{"compound": "hexagonal CdSe(11-20)/tetragonal Cu2ZnGeSe4(101) heterojunction", "method": "r2SCAN+rVV10 with HSE06 band edges", "barrier height for holes going from the film to the substrate [eV]": -0.93, "barrier height for electrons going from the substrate to the film [eV]": -0.26}
{"compound": "AuGaLiY", "space_group": "F-43m", "method": "r²SCAN", "density of states within about 0.2 eV of the Fermi energy [states/eV per atom]": 0.488}
{"compound": "cubic LaNi2(111)/fcc Cu(111), fit 4", "method": "r2SCAN+rVV10", "d_min (film–substrate) [Å]": 2.36, "V_CPD [eV]": -1.84}
{"compound": "O3S", "space_group": "P2_1/c", "method": "r2SCAN and r2SCAN+rVV10", "high-frequency dielectric constant": 2.47, "lattice contribution to the permittivity ε_latt": 2.78, "refractive index": 1.57, "refractive index anisotropy (Δn)": 0.115, "reflectance R (hν < Eg)": 0.049, "electronic polarizability [Å³ per formula unit]": 3.99}
{"compound": "AuCl2Cs3", "space_group": "I4/mmm", "method": "MACE-MPA-0 (machine-learned potential)", "softest optical mode frequency at q = 0 (negative if unstable) [cm⁻¹]": 20.56}
{"compound": "BBaBiO4", "space_group": "Pnma", "system": "free carriers (electrons)", "method": "HSE06 with spin–orbit coupling", "Seebeck coefficient S at T = 900 K and doping concentration 1e+18 cm⁻³ [uV/K]": -774, "Seebeck coefficient S at T = 900 K and doping concentration 1e+19 cm⁻³ [uV/K]": -576, "Seebeck coefficient S at T = 900 K and doping concentration 1e+20 cm⁻³ [uV/K]": -379, "Seebeck coefficient S at T = 900 K and doping concentration 1e+21 cm⁻³ [uV/K]": -186}
{"compound": "BBaSe3", "space_group": "C2/m", "method": "r2SCAN+rVV10", "imaginary part of the interband dielectric function at 3 eV": 0.28, "imaginary part of the interband dielectric function at 5 eV": 3.5}
{"compound": "CsLa2CuTeS3", "space_group": "Cmcm", "method": "r2SCAN+rVV10", "average Bader volume per Cs atom [Å³]": 36.9, "average Bader volume per La atom [Å³]": 21.7, "average Bader volume per Cu atom [Å³]": 14.9, "average Bader volume per Te atom [Å³]": 48.8, "average Bader volume per S atom [Å³]": 30.4}
{"compound": "Ti2NbRu3", "space_group": "P4/mmm", "method": "r²SCAN", "C11 [GPa]": 404, "C12 [GPa]": 132, "C13 [GPa]": 171, "C33 [GPa]": 380, "C44 [GPa]": 89.3, "C66 [GPa]": 93.5}
{"compound": "WGaCl6", "space_group": "F-43m", "method": "PBEsol+SOC", "density of states within about 0.2 eV of the Fermi energy [states/eV per atom]": 0.803}
{"compound": "pyrite-type GeN2", "space_group": "Pa-3", "system": "at 20 GPa", "method": "GGA-PBEsol", "softest optical mode frequency at q = 0 (negative if unstable) [cm⁻¹]": 229.9, "mean electronic dielectric constant ε∞": 6.784, "zero-frequency electronic refractive index (directional average)": 2.604, "refractive index difference ne − no": 0.000}
{"compound": "β-GeSe2", "space_group": "P2_1/c", "system": "selenium on the germanium site (SeGe), crystallographic site 4e, x/a = 0.16, y/b = 0.5, z/c = 0.3", "method": "r2SCAN+rVV10 with HSE06 band edges", "remark": "further charges may be stable", "0–0 transition energy for hole capture starting from charge state -2 [eV]": 1.73, "Franck-Condon shift dFC for capture of a hole by a center of charge -2 [eV]": 0.41, "average phonon energy for hole capture in charge state -2 [meV]": 18, "crossing-point barrier for nonradiative multiphonon hole capture by the center in charge state -2 [eV]": 1.06, "Eem (radiative h⁺ capture, initial charge -2) [eV]": 1.32, "luminescence band width at 300 K for capture of a hole by the defect with charge -2 [eV]": 0.35}
{"compound": "FeSc2Si2", "space_group": "C2/m", "method": "r²SCAN", "modulus of rigidity (G) [GPa]": 79, "Young's modulus of elasticity [GPa]": 191}
{"compound": "PtAu2Cu4", "space_group": "I4/mmm", "method": "GGA-PBEsol", "softest optical mode frequency at q = 0 (negative if unstable) [cm⁻¹]": 40.05, "300 K lattice-scattering resistivity in the basal plane [μΩ-cm]": 6.210, "c-axis ρe-ph at 300 K [μΩ-cm]": 5.190, "electron-phonon coupling strength λ": 0.166, "mean free path of electrons at 300 K [nm]": 22.32}
{"compound": "C5Ta2Ti3", "space_group": "Immm", "method": "GGA-PBEsol", "density of states within about 0.2 eV of the Fermi energy [states/eV per atom]": 0.280}
{"compound": "BaF2O5TeW", "space_group": "P2_1/c", "system": "valence-band holes", "method": "HSE06 with spin–orbit coupling", "maximum S²σ/τ at 300 K [×10¹⁰ W/(m K² s)]": 6.7, "maximum S²σ/τ at 600 K [×10¹⁰ W/(m K² s)]": 9.7, "maximum S²σ/τ at 900 K [×10¹⁰ W/(m K² s)]": 9.8}
{"compound": "2H-Se2Ta", "method": "r2SCAN+rVV10", "modulus of rigidity (G) [GPa]": 29.7, "Young's modulus of elasticity [GPa]": 73.4, "Poisson coefficient": 0.24, "density ρ [g/cc]": 8.43, "bulk modulus (K) [GPa]": 34.3, "elastic anisotropy index Aᵁ": 4.4, "experiment": "density = 8.66 g/cm³ (2H); Se2Ta (phase not stated): bulk modulus = 44 GPa"}
{"compound": "Ag2BaSnZn", "space_group": "Imm2", "method": "r²SCAN", "bulk elastic modulus [GPa]": 54}
{"compound": "AgCu4Ho", "space_group": "F-43m", "method": "r²SCAN", "formation energy from the elements [eV per atom]": -0.25}
{"compound": "BiHO12P4", "space_group": "P-1", "method": "HSE", "computed minimum direct band gap [eV]": 6.72, "computed band gap including spin-orbit coupling [eV]": 5.54, "computed direct band gap with SOC [eV]": 5.58}
{"compound": "HfZr5Al3", "space_group": "P63/mcm", "method": "r²SCAN", "D(EF) with spin-orbit interaction [per eV per atom]": 0.80, "binding energy per atom relative to free atoms (SOC included) [eV per atom]": 5.35}
{"compound": "HgZn2Te3", "space_group": "P3m1", "system": "+1.2% shear strain between [1-100] and [11-20]", "method": "r²SCAN", "softest optical mode frequency at q = 0 (negative if unstable) [cm⁻¹]": 24.08}
{"compound": "CuH2O8S2", "space_group": "P-1", "system": "(01-1) surface plane", "method": "r2SCAN+U+rVV10", "surface ionization potential (IP) [eV]": 8.41}
{"compound": "CaMgLaAg", "space_group": "P4mm", "system": "Li substituting for Mg, 1 in 8", "method": "r2SCAN+SOC", "remark": "doubtful: it includes the strain energy of another functional's geometry", "energy of substitution [eV]": 0.22}